First-principles data

| crystal | space group | method | unit cell volume (hexagonal axes) [Å³] | number of atoms in the cell |
|---|---|---|---|---|
| α-silver gallate | R-3m | WC | 145.7 | 12 |